According to BLYP, BaNd2Ti3O10 (P21/m, monoclinic) (remark: 4f levels left out) has a calculated E_gap of 2.32 eV.